According to MACE-MPA-0 (machine-learned potential), rhombohedral LiSbSn₂O₆ (R3, rhombohedral) has a cell volume (hexagonal axes, Z = 3) of 388.5 Å³. At the HSE06 hybrid DFT level, Si3C4 (P42/mnm) shows a unit-cell volume (28 atoms) of 289.2 Å³. According to GGA-PBE, Mg2Zn2SiGeO8 (Cm) has a conventional cell volume (28 atoms) of 314.5 Å³. According to MACE-MPA-0 (machine-learned potential), trigonal NiAgIn (P3m1, trigonal) has a volume of the conventional unit cell of 99.22 Å³ and a number of formula units Z of 2.